Calculated properties

Boltzmann equation in PET-MAD, on a structure that the potential relaxed and DFT didn't, with K's mass set to 132.9 run on NbCu2KSe4 (space group Ama2, orthorhombic), temperature: 300, mass of: K, mass: 132.9 finished: share of the lattice thermal conductivity that is tunnelling between modes at 300 K by the Boltzmann equation in a learned potential, with one element's mass changed = 25.01 %, share of the heat-carrying phonons' scattering that is by four-phonon collisions at 300 K by the Boltzmann equation in a learned potential, with one element's mass changed = 18.7 %, free path beyond which half of the heat is carried at 300 K by the Boltzmann equation in a learned potential, with one element's mass changed = 3.0 nm, lattice thermal conductivity along a at 300 K by the Boltzmann equation in a learned potential, with one element's mass changed = 0.28 W/(m K), lattice thermal conductivity along b at 300 K by the Boltzmann equation in a learned potential, with one element's mass changed = 0.16 W/(m K), lattice thermal conductivity along c at 300 K by the Boltzmann equation in a learned potential, with one element's mass changed = 0.59 W/(m K)
Boltzmann equation in PET-MAD, on a structure that the potential relaxed and DFT didn't, with Be's mass set to 65.4 run on Ga2BeGeN4 (space group I-4, tetragonal), temperature: 300, mass of: Be, mass: 65.4 finished: share of the lattice thermal conductivity that is tunnelling between modes at 300 K by the Boltzmann equation in a learned potential, with one element's mass changed = 0.18 %, share of the heat-carrying phonons' scattering that is by four-phonon collisions at 300 K by the Boltzmann equation in a learned potential, with one element's mass changed = 3.1 %, free path beyond which half of the heat is carried at 300 K by the Boltzmann equation in a learned potential, with one element's mass changed = 140.2 nm, lattice thermal conductivity along a at 300 K by the Boltzmann equation in a learned potential, with one element's mass changed = 68.64 W/(m K), lattice thermal conductivity along b at 300 K by the Boltzmann equation in a learned potential, with one element's mass changed = 68.64 W/(m K), lattice thermal conductivity along c at 300 K by the Boltzmann equation in a learned potential, with one element's mass changed = 60.95 W/(m K)
Boltzmann equation in PET-MAD, on a structure that the potential relaxed and DFT didn't, with Tl's mass set to 114.8 run on CuTlTe2 (space group P-4m2, tetragonal), temperature: 300, mass of: Tl, mass: 114.8 finished: share of the lattice thermal conductivity that is tunnelling between modes at 300 K by the Boltzmann equation in a learned potential, with one element's mass changed = 0.60 %, share of the heat-carrying phonons' scattering that is by four-phonon collisions at 300 K by the Boltzmann equation in a learned potential, with one element's mass changed = 20.3 %, free path beyond which half of the heat is carried at 300 K by the Boltzmann equation in a learned potential, with one element's mass changed = 75.1 nm, lattice thermal conductivity along a at 300 K by the Boltzmann equation in a learned potential, with one element's mass changed = 7.57 W/(m K), lattice thermal conductivity along b at 300 K by the Boltzmann equation in a learned potential, with one element's mass changed = 7.57 W/(m K), lattice thermal conductivity along c at 300 K by the Boltzmann equation in a learned potential, with one element's mass changed = 5.69 W/(m K)